When a MgO (100)/GaAs (100) junction, lattice match 2 is calculated with r2SCAN+rVV10 with HSE06 band edges, the valence band discontinuity ΔE$_v$ (positive if higher in MgO) is -3.10 eV and the conduction band discontinuity ΔE$_c$ (positive if higher in MgO) is 2.29 eV. In the lab, the interface of GaAs with MgO shows a valence band offset of 4.2 eV (GaAs's edge is the higher, n-type GaAs). In the lab, the interface of MgO with GaAs shows a conduction band offset of 2.2 eV (in size, (001) face, MgO on GaAs(001), photoemission). When an Al$_2$TiO$_5$ (010)/ZnSe (110) junction is calculated with r2SCAN+rVV10 with HSE06 band edges, the valence band discontinuity ΔE$_v$ (positive if higher in Al$_2$TiO$_5$) is -2.70 eV and the conduction band discontinuity ΔE$_c$ (positive if higher in Al$_2$TiO$_5$) is -0.32 eV.